AgMg2AlTe4 [#121], substitutional vanadium impurity at the Mg site | hybrid DFT (HSE06) | (+/0) level relative to the valence band maximum 0.70 eV | (+/0) level's depth below the conduction band minimum 1.98 eV | (0/−) level relative to the valence band maximum 2.56 eV | (0/−) level's depth below the conduction band minimum 0.12 eV
CaF2(110) (Fm-3m)/AlP(110) (F-43m) interface | r2SCAN+rVV10 with HSE06 band edges | valence band step from AlP to CaF2 -5.64 eV | conduction band step from AlP to CaF2 1.58 eV